DFT (r2SCAN) gives Hf4IrAu (P4/mmm) an incompressibility of 157 GPa.
DFT (r2SCAN) gives Ba2Sr5Ca5 (C2/m) an incompressibility of 13 GPa.
DFT (r2SCAN) gives Ir3InB (R-3m) an incompressibility of 222 GPa.
DFT (r2SCAN) gives NaMgTaIr (P4/nmm) an incompressibility of 44 GPa.